Simulation summary

C4H5NO4Se in P-1, No. 2 by HSE06+D3(BJ) -> unit-cell volume (Z = 2) 320.6 Å³
chalcopyrite ZnGeP2 in I-42d by GGA-PBE -> unit cell volume 327.2 Å³, number of atoms in the cell 16, volume per atom 20.45 Å³
Al5Fe4Ir in P4/mmm, No. 123 by MACE-MPA-0 (machine-learned potential) -> unit-cell volume 121.3 Å³, number of atoms in the cell 10, volume per atom 12.13 Å³
AuClCsF2 in C2/m, No. 12 by PBEsol+D3(BJ) -> cell volume 497.1 Å³, number of atoms in the cell 20, volume per atom 24.85 Å³